{"formula": "tetragonal Al2 P1 Sb1", "sg": "I-42d", "case": "600 K", "xc": "r²SCAN+rVV10", "cubic-to-harmonic force ratio in percent at classical thermal displacements": 23, "percentage contribution of four-phonon processes to the scattering of heat-carrying phonons": 14, "percent of lattice heat conduction due to interband phonon tunneling": 1}
{"formula": "monoclinic As1 Be2 P3 Sn2 (100)", "sg": "C2", "case": "outermost layer a half layer of P, subsurface BeSn, from the bulk band edges", "xc": "HSE06 hybrid DFT", "VBM depth below vacuum [eV]": 5.63}
{"formula": "ZnHfS3", "sg": "R-3c", "xc": "MACE-MPA-0 (machine-learned potential)", "B0 [GPa]": 85}
{"formula": "1T-HfSe2", "sg": "P-3m1", "xc": "r²SCAN+rVV10", "coefficient of thermal expansion (CTE) in the a direction at 300 K [ppm/°C]": 9.9, "linear thermal expansion coefficient αb at 300 K [ppm/°C]": 9.9, "linear thermal expansion coefficient along the c axis at 300 K [ppm/°C]": 18.8}
{"formula": "tetragonal Ba2 Ir1 K1 O4", "sg": "I4/mmm", "xc": "HSE06 hybrid DFT", "calculated band gap Eg [eV]": 1.93}
{"formula": "orthorhombic Br2 Cl4 Os1 Rb2", "sg": "Fmmm", "xc": "r²SCAN+rVV10", "effective mass of holes in the c direction [m_0]": 1.4, "mh* along b [m_0]": 1.6}
{"formula": "monoclinic Ag1 B1 Se2", "sg": "C2/c", "xc": "DFT (PBEsol)", "relative permittivity εr (electronic contribution, averaged over directions)": 8.194, "zero-frequency electronic refractive index (directional average)": 2.862}
{"formula": "hexagonal Ba4 Cl6 O1", "sg": "P6_3mc", "xc": "r²SCAN+rVV10", "elastic constant C11 [GPa]": 59.8, "elastic constant C12 [GPa]": 31.9, "elastic constant C13 [GPa]": 25.4, "elastic constant C33 [GPa]": 40.1, "elastic constant C44 [GPa]": 12.9}